DFT results

1. Cu2ZnSiTe2S2 (No. 42): r2SCAN electronic contribution to the dielectric constant 8.79, ionic dielectric constant ε_ion 2.98, index of refraction (n) 2.97, birefringence magnitude 0.158, normal-incidence reflectance below the band gap 0.246, optical polarizability 30.4 Å³ per formula unit
2. Ca5N2S2 (C2/m): r2SCAN electronic contribution to the dielectric constant 5.05, ionic dielectric constant ε_ion 10.0, index of refraction (n) 2.25, birefringence magnitude 0.030, normal-incidence reflectance below the band gap 0.147, optical polarizability 25.5 Å³ per formula unit
3. Na3MoO3N (No. 31): r2SCAN electronic contribution to the dielectric constant 2.73, ionic dielectric constant ε_ion 2.34, index of refraction (n) 1.65, birefringence magnitude 0.112, normal-incidence reflectance below the band gap 0.061, optical polarizability 11.0 Å³ per formula unit
4. Y2InSbO7 (No. 74): HSE06 electronic contribution to the dielectric constant 3.83, index of refraction (n) 1.96, birefringence magnitude 0.007, normal-incidence reflectance below the band gap 0.105, optical polarizability 16.4 Å³ per formula unit
5. Ca2CrRuO6 (No. 14): r2SCAN+U and HSE06 electronic contribution to the dielectric constant 6.32, ionic dielectric constant ε_ion 15.5, index of refraction (n) 2.51, birefringence magnitude 0.033, normal-incidence reflectance below the band gap 0.186, optical polarizability 16.9 Å³ per formula unit
6. Sr2CoIrO6 (P-1): r2SCAN+U and HSE06 electronic contribution to the dielectric constant 6.64, ionic dielectric constant ε_ion 13.0, index of refraction (n) 2.58, birefringence magnitude 0.205, normal-incidence reflectance below the band gap 0.194, optical polarizability 19.2 Å³ per formula unit
7. Sr3Al2N4 (No. 52): r2SCAN electronic contribution to the dielectric constant 5.02, ionic dielectric constant ε_ion 15.2, index of refraction (n) 2.24, birefringence magnitude 0.021, normal-incidence reflectance below the band gap 0.147, optical polarizability 19.3 Å³ per formula unit
8. Ca2MgP2 (Cmc21): r2SCAN electronic contribution to the dielectric constant 7.12, ionic dielectric constant ε_ion 7.42, index of refraction (n) 2.67, birefringence magnitude 0.018, normal-incidence reflectance below the band gap 0.207, optical polarizability 18.9 Å³ per formula unit
9. Zn2O(SO4) (No. 12): r2SCAN (remark: has imaginary modes) electronic contribution to the dielectric constant 2.90, index of refraction (n) 1.70, birefringence magnitude 0.068, normal-incidence reflectance below the band gap 0.068, optical polarizability 9.20 Å³ per formula unit, highest polar longitudinal optical phonon frequency 1283 cm-1
10. Tl2MnF5·H2O (No. 63): r2SCAN+U+rVV10 and HSE06 electronic contribution to the dielectric constant 2.95, ionic dielectric constant ε_ion 10.0, index of refraction (n) 1.72, birefringence magnitude 0.056, normal-incidence reflectance below the band gap 0.070, optical polarizability 14.2 Å³ per formula unit
11. Y2ScSbO7 (Imma): HSE06 electronic contribution to the dielectric constant 3.84, index of refraction (n) 1.96, birefringence magnitude 0.013, normal-incidence reflectance below the band gap 0.105, optical polarizability 16.1 Å³ per formula unit
12. AuPO4 (No. 15): r2SCAN electronic contribution to the dielectric constant 3.87, ionic dielectric constant ε_ion 1.89, index of refraction (n) 1.97, birefringence magnitude 0.273, normal-incidence reflectance below the band gap 0.106, optical polarizability 9.92 Å³ per formula unit
13. AgInGeS4 (No. 82): r2SCAN electronic contribution to the dielectric constant 6.06, ionic dielectric constant ε_ion 3.09, index of refraction (n) 2.46, birefringence magnitude 0.020, normal-incidence reflectance below the band gap 0.178, optical polarizability 24.7 Å³ per formula unit
14. PbAs2O6 (No. 162): HSE06 electronic contribution to the dielectric constant 3.92, index of refraction (n) 1.98, birefringence magnitude 0.008, normal-incidence reflectance below the band gap 0.108, optical polarizability 13.5 Å³ per formula unit; vs experimental value: refractive index = 2.2 (at 589 nm)
15. La2CoIrO6 (No. 14): HSE06 electronic contribution to the dielectric constant 5.61, index of refraction (n) 2.37, birefringence magnitude 0.146, normal-incidence reflectance below the band gap 0.165, optical polarizability 18.2 Å³ per formula unit
16. PtSnSe4 (C2/m): HSE06 electronic contribution to the dielectric constant 11.5, index of refraction (n) 3.39, birefringence magnitude 0.701, normal-incidence reflectance below the band gap 0.296, optical polarizability 26.5 Å³ per formula unit
17. TaTeO5 (No. 1): HSE06 electronic contribution to the dielectric constant 4.78, index of refraction (n) 2.19, birefringence magnitude 0.211, normal-incidence reflectance below the band gap 0.139, optical polarizability 11.6 Å³ per formula unit
18. Ti3Sn2O10 (Cmm2): r2SCAN (remark: has imaginary modes) electronic contribution to the dielectric constant 5.60, index of refraction (n) 2.37, birefringence magnitude 0.187, normal-incidence reflectance below the band gap 0.165, optical polarizability 24.0 Å³ per formula unit, highest polar longitudinal optical phonon frequency 791 cm-1
19. KHoP4O12 (No. 15): r2SCAN electronic contribution to the dielectric constant 2.60, index of refraction (n) 1.61, birefringence magnitude 0.008, normal-incidence reflectance below the band gap 0.055, optical polarizability 19.3 Å³ per formula unit, highest polar longitudinal optical phonon frequency 1358 cm-1
20. δ-Lu6UO12: HSE06 electronic contribution to the dielectric constant 3.97, index of refraction (n) 1.99, birefringence magnitude 0.049, normal-incidence reflectance below the band gap 0.110, optical polarizability 30.1 Å³ per formula unit
21. Na3Co(CO3)(PO4) (P21): r2SCAN+U and HSE06 electronic contribution to the dielectric constant 2.49, ionic dielectric constant ε_ion 4.27, index of refraction (n) 1.58, birefringence magnitude 0.061, normal-incidence reflectance below the band gap 0.050, optical polarizability 11.9 Å³ per formula unit
22. InSbSe (Cm): HSE06 electronic contribution to the dielectric constant 7.50, index of refraction (n) 2.74, birefringence magnitude 0.380, normal-incidence reflectance below the band gap 0.216, optical polarizability 16.4 Å³ per formula unit
23. C12H8AgF6N6P (No. 2): r2SCAN and r2SCAN+rVV10 (remark: has imaginary modes) electronic contribution to the dielectric constant 4.23, index of refraction (n) 2.06, birefringence magnitude 1.216, normal-incidence reflectance below the band gap 0.120, optical polarizability 45.2 Å³ per formula unit, highest polar longitudinal optical phonon frequency 3228 cm-1
24. NiPdPt2O6 (Cmmm): HSE06 electronic contribution to the dielectric constant 7.31, index of refraction (n) 2.70, birefringence magnitude 0.156, normal-incidence reflectance below the band gap 0.212, optical polarizability 17.9 Å³ per formula unit
25. Sc2WO6 (No. 136): r2SCAN electronic contribution to the dielectric constant 5.07, ionic dielectric constant ε_ion 29.1, index of refraction (n) 2.25, birefringence magnitude 0.098, normal-incidence reflectance below the band gap 0.148, optical polarizability 14.5 Å³ per formula unit
26. CaHfBr6 (No. 148): PBE0 electronic contribution to the dielectric constant 3.45, lowest zone-centre optical mode frequency 50 cm-1, highest optical phonon frequency for q → 0 including the nonanalytic term 231 cm-1
27. CsTa3O6(SeO3)2 (No. 164): HSE06 electronic contribution to the dielectric constant 3.60, index of refraction (n) 1.90, birefringence magnitude 0.300, normal-incidence reflectance below the band gap 0.096, optical polarizability 31.5 Å³ per formula unit
28. NiTaO4 (No. 13): HSE06 electronic contribution to the dielectric constant 6.71, index of refraction (n) 2.59, birefringence magnitude 0.435, normal-incidence reflectance below the band gap 0.196, optical polarizability 9.75 Å³ per formula unit
29. SrCa5Se6 (No. 12): HSE06 electronic contribution to the dielectric constant 4.94, index of refraction (n) 2.22, birefringence magnitude 0.000, normal-incidence reflectance below the band gap 0.144, optical polarizability 43.2 Å³ per formula unit
30. AgPdF3 (P21/m): r2SCAN electronic contribution to the dielectric constant 4.65, ionic dielectric constant ε_ion 2.55, index of refraction (n) 2.16, birefringence magnitude 0.244, normal-incidence reflectance below the band gap 0.134, optical polarizability 9.23 Å³ per formula unit
31. MgHgCd2S4 (No. 121): HSE06 electronic contribution to the dielectric constant 5.17, index of refraction (n) 2.27, birefringence magnitude 0.011, normal-incidence reflectance below the band gap 0.151, optical polarizability 27.2 Å³ per formula unit
32. Mn3SiS2F6 (C2): r2SCAN+U and HSE06 electronic contribution to the dielectric constant 3.36, ionic dielectric constant ε_ion 6.10, index of refraction (n) 1.83, birefringence magnitude 0.108, normal-incidence reflectance below the band gap 0.086, optical polarizability 17.9 Å³ per formula unit